[r2SCANh] ReSiP [P3m1]: atomic volume = 15.9 A^3/atom
[PET-OMAD-S (machine-learned potential)] tetragonal La₃Ge [I4/mmm]: atomic volume = 27.6 A^3/atom
[rev-vdW-DF2] trigonal Mo₂SnS₆ [P3m1]: atomic volume = 19.2 A^3/atom
[r²SCAN] hexagonal V₄InC₂As [P6̄m2]: atomic volume = 12.6 A^3/atom